DFT results

* Tl2CaThTe4 in P2/m: r²SCAN+rVV10 conduction-band effective mass along b 0.43 m_e, electron m* at 11° relative to [101] 2.9 m_e, electron m* at 5° relative to [10−1] 9.4 m_e
* Ba3In2WO9 in Immm: r2SCAN m_e*[100] 1.2 m_e, m_e* along c 5.4 m_e, conduction-band effective mass along b 15 m_e
* In2VTe4 in P-3m1: r²SCAN+rVV10 electron mass m* in the basal (ab) plane 0.34 m_e, m_e* along c 0.47 m_e
* Rb2Ag2PuTe4 in C2/m: r²SCAN+rVV10 m_e* (4° from [100]) 2.1 m_e, conduction-band effective mass along b 6.1 m_e, electron effective mass at 4° from the normal to the ab plane 14 m_e
* Rb3VBr7 in Cm: r²SCAN+U+rVV10 m_e*[100] 1.6 m_e, conduction-band effective mass along b 2.0 m_e, conduction-band effective mass normal to the (001) plane 40 m_e
* C20H28N4NiO14 in P-1: r²SCAN+rVV10 m_e* (22° from [100]) 5.9 m_e, electron effective mass at 19° from the b axis 22 m_e
* C26H16N4O4 in P-1: r²SCAN+rVV10 m_e*[100] 1.0 m_e, electron effective mass at 7° from the b axis 13 m_e, electron effective mass at 6° from the normal to the ab plane 50 m_e
* CsTlW2O8 in P-3m1: r2SCAN electron mass m* in the basal (ab) plane 6.5 m_e, m_e* along c 11 m_e
* BaY2Se4 in Pnma: r²SCAN+rVV10 conduction-band effective mass along b 0.29 m_e, m_e* along c 0.64 m_e, m_e*[100] 1.1 m_e
* KAu(SO4)2 in C2/c: r2SCAN m_e* along c 2.4 m_e, electron effective mass perpendicular to the bc plane 32 m_e
* BiS2 in C2/m: r²SCAN+rVV10 conduction-band effective mass along b 0.32 m_e, electron mass in a direction 7° away from the perpendicular to the b–c plane 0.45 m_e, effective electron mass at 7° to the c direction 1.4 m_e
* Bi4V2O11 in P1: r2SCAN electron mass in a direction 24° away from the perpendicular to the b–c plane 3.3 m_e, effective electron mass at 12° to the c direction 6.6 m_e, electron effective mass at 4° from the normal to the ac plane 9.5 m_e
* TlReOCl4 in C2/m: r²SCAN+rVV10 conduction-band effective mass along b 0.27 m_e, effective electron mass at 8° to the c direction 15 m_e, electron mass in a direction 8° away from the perpendicular to the b–c plane 47 m_e
* CaAmV2O8 in I-4m2: r2SCAN m_e* along c 4.3 m_e
* K4CeDy3S8 in R-3m: r²SCAN+rVV10 electron mass m* in the basal (ab) plane 0.61 m_e, m_e* along c 0.80 m_e
* NdCdPO in R-3m: r2SCAN electron mass m* in the basal (ab) plane 0.75 m_e, m_e* along c 1.1 m_e
* Cs3Cr2O8H in C2/c: r2SCAN m_e* (2° from [100]) 4.7 m_e, conduction-band effective mass along b 12 m_e, electron effective mass at 2° from the normal to the ab plane 34 m_e
* SrCrF6 in R-3: r²SCAN+U electron mass m* in the basal (ab) plane 10 m_e, m_e* along c 12 m_e
* LiBaB3S6 in Cc: r2SCAN conduction-band effective mass along b 1.7 m_e, electron effective mass perpendicular to the bc plane 2.3 m_e, m_e* along c 4.3 m_e
* C3H5N3O8 in Cmc21: r²SCAN+rVV10 m_e* along c 4.5 m_e, m_e*[100] 34 m_e, conduction-band effective mass along b 45 m_e
* CdVBr4 in C2/m: r²SCAN+U+rVV10 conduction-band effective mass along b 0.33 m_e, effective electron mass at 10° to the c direction 0.34 m_e, electron mass in a direction 10° away from the perpendicular to the b–c plane 0.51 m_e
* PbHgPuBr6 in P312: r²SCAN+rVV10 electron mass m* in the basal (ab) plane 1.8 m_e, m_e* along c 2.5 m_e
* C13H9ClCu2N4 in P-1: r²SCAN+rVV10 electron m* at 11° relative to [01−1] 0.97 m_e, electron m* at 7° relative to [111] 2.5 m_e, electron m* at 26° relative to [10−1] 4.8 m_e
* CsZnInCl4 in P21/m: r²SCAN+rVV10 m_e*[100] 0.54 m_e, conduction-band effective mass along b 0.70 m_e, conduction-band effective mass normal to the (001) plane 6.7 m_e
* CdZnCl4 in C2/m: r²SCAN+rVV10 m_e* along c 0.35 m_e, conduction-band effective mass along b 0.36 m_e, electron effective mass perpendicular to the bc plane 0.46 m_e
* C10H8CaCuO11 in C2/c: r²SCAN+rVV10 m_e* (19° from [100]) 4.2 m_e
* Cs4Rb3NaCl8 in R-3m: r²SCAN+rVV10 electron mass m* in the basal (ab) plane 0.43 m_e, m_e* along c 0.46 m_e
* La2TeO6 in P212121: r2SCAN m_e*[100] 0.68 m_e, m_e* along c 0.75 m_e, conduction-band effective mass along b 0.85 m_e
* C11H19N4O4P in P-1: r²SCAN+rVV10 electron effective mass at 6° from the b axis 10 m_e
* BaAgPS4 in I-4: r²SCAN+rVV10 electron mass m* in the basal (ab) plane 3.1 m_e, m_e* along c 2.2 m_e
* SrYBO4 in P21/m: r2SCAN m_e* along c 0.69 m_e, conduction-band effective mass along b 0.86 m_e, electron effective mass perpendicular to the bc plane 5.6 m_e
* Sr3Fe2O8 in R-3m: r²SCAN+U electron mass m* in the basal (ab) plane 1.4 m_e, m_e* along c 24 m_e